Computed values

r²SCAN gives GdY2PdPt2In3 [Amm2, orthorhombic] an energy above the convex hull of 1 meV/atom, a cohesive energy of 4.94 eV/atom, a DOS(EF) of 0.69 per eV per atom, a bare linear specific-heat coefficient γb of 14.58 mJ/(mol K²), a ρ of 9.96 g cm⁻³ and a formation enthalpy with spin-orbit coupling of -1.050 eV/atom.